Sc₂Cu₂Ge₄O₁₃ (P2₁/m)
functional: DFT (r2SCAN)
elastic constant (C11): 127 GPa
elastic constant (C12): 48.9 GPa
elastic constant (C13): 77.0 GPa
elastic constant (C22): 101 GPa
elastic constant (C23): 66.4 GPa
elastic constant (C33): 280 GPa

cubic Laves phase Pd₂Sr (Fd-3m)
functional: DFT (r2SCAN)
elastic constant (C11): 125 GPa
elastic constant (C12): 74.0 GPa
elastic constant (C44): 42.9 GPa

BaMg10Al2 (Fmmm)
functional: DFT (r2SCAN)
elastic constant (C44): 41.0 GPa
elastic constant (C55): 26.6 GPa
elastic constant (C66): 28.9 GPa

LiNbO3-type zinc metagermanate
functional: DFT (r2SCAN)
elastic constant (C11): 425 GPa
elastic constant (C12): 179 GPa
elastic constant (C13): 126 GPa
elastic constant (C33): 340 GPa
elastic constant (C44): 102 GPa
elastic constant (C14): 6.9 GPa

Y3Rh9Sn3Si2 (P-62m)
functional: DFT (r2SCAN)
elastic constant (C11): 267 GPa
elastic constant (C12): 102 GPa
elastic constant (C13): 125 GPa
elastic constant (C33): 264 GPa
elastic constant (C44): 80.3 GPa

Cu2O(SeO3) (P21/c)
functional: DFT (r2SCAN)
elastic constant (C46): 2.3 GPa

Cd2Ge3O8 (C2/m)
functional: DFT (r2SCAN)
elastic constant (C11): 248 GPa
elastic constant (C12): 80.1 GPa
elastic constant (C13): 126 GPa
elastic constant (C22): 299 GPa
elastic constant (C23): 136 GPa
elastic constant (C33): 275 GPa

CuBa₂O₂Cl (R-3m)
functional: DFT (r2SCAN)
elastic constant (C11): 73.7 GPa
elastic constant (C12): 40.1 GPa
elastic constant (C13): 32.8 GPa
elastic constant (C33): 65.9 GPa
elastic constant (C44): 14.4 GPa
elastic constant (C14): 4.9 GPa